At the r2SCAN+rVV10 level, rubidium iridium chloride (RbIrCl6) (space group #166) shows an energy offset ΔE to the next same-spin valence band of 0.16 eV.